| formula | space group | theory | calculated smallest direct gap [eV] |
|---|---|---|---|
| BaHfBi2O8 | C2/m | DFT (r2SCAN) | 0.871 |